| formula | space group | functional | powder-averaged static d [pm/V] | largest static d for like polarisations [pm/V] |
|---|---|---|---|---|
| TiZrCa₂O₆ | R3 | r²SCAN, static, by perturbation theory | 5.43 | 10.83 |
| hexagonal GeO₂ | - | r²SCAN, static, by perturbation theory | 1.12 | 1.63 |